Ta3V14S32 (P-3m1) was studied in DFT-r2SCAN (remark: the magnetic order is undecided), where its maximum local magnetic moment equals 1.67 μ_B, its μ_0M_s equals 0.19 T and its lowest energy among non-FM spin configurations, referenced to FM equals -5 meV per magnetic atom.